First-principles data

compound  symmetry  method  result
Sr3Ga3Ge2SbO14  P321  SevenNet-l3i5 (machine-learned potential)  unit cell volume (23 atoms) 323.8 Å³
orthorhombic germanium selenide  -  PBE  unit cell volume 196.9 Å³; number of formula units Z 4; volume per atom 24.61 Å³